Calculated properties

[r²SCAN] Co₁₂Ni₁₇ (No. 217): site moments (Co) = 2.00 μB
[r²SCAN] Zr2CoNi6 (C2/m): site moments (Zr) = -0.10 μB, site moments (Co) = 1.48 μB
[r²SCAN] CeNiPaS4 (P-1): site moments (Ce) = 0.94 μB, site moments (Ni) = -0.08 μB, site moments (Pa) = 0.09 μB
[r²SCAN] Cr₂TeSe₂ (No. 71): site moments (Cr) = 3.06 μB, site moments (Te) = -0.16 μB, site moments (Se) = -0.20 μB
[r²SCAN] Ba₂Sr₅Zn (No. 55): site moments (Zn) = 0.09 μB
[r²SCAN] Na₄InNp₃S₈ (No. 166): site moments (In) = 0.04 μB, site moments (Np) = 3.61 μB
[r²SCAN] TiFe₂Pd₆ (No. 69): site moments (Ti) = -0.28 μB, site moments (Fe) = 3.44 μB
[r²SCAN+U+rVV10] KTiVBr₆ (No. 15): site moments (Ti) = 0.92 μB, site moments (V) = 2.57 μB
[r²SCAN+rVV10] Rb₂CePuSe₄ (No. 10): site moments (Ce) = 1.02 μB, site moments (Pu) = 4.84 μB
[r²SCAN+U] Rb₂NaTiF₆ (No. 71): site moments (Ti) = 0.72 μB
[r²SCAN] Mn₂RhCu (No. 25): site moments (Rh) = -0.11 μB, site moments (Cu) = 0.06 μB
[r²SCAN] gersdorffite-P213 (NiAsS): site moments (Ni) = 0.17 μB